## monoclinic K<sub>2</sub>TlInBr<sub>4</sub> [P2/m, #10]
r2SCAN results
r2SCAN gap without the coupling: 3.12 eV

## Ba6BiSb2P [P21/c]
r2SCAN results
r2SCAN gap without the coupling: 1.03 eV

## InBr2F [C2/m]
r2SCAN results
r2SCAN gap without the coupling: 3.24 eV

## C18H34MgN4O14 [P-1]
r2SCAN results
r2SCAN gap without the coupling: 3.36 eV

## orthorhombic Rb<sub>2</sub>CaCdP<sub>2</sub> [Ibam, #72]
r2SCAN results
r2SCAN gap without the coupling: 1.54 eV

## triclinic C<sub>10</sub>H<sub>10</sub>F<sub>2</sub>S<sub>2</sub> [P-1, #2]
r2SCAN results
r2SCAN gap without the coupling: 3.34 eV

## rhombohedral Li<sub>4</sub>CaAs<sub>2</sub> [R-3m, #166]
r2SCAN results
r2SCAN gap without the coupling: 1.37 eV

## monoclinic Cs<sub>2</sub>K<sub>2</sub>NaReO<sub>6</sub> [C2/m, #12]
r2SCAN results
r2SCAN gap without the coupling: 2.49 eV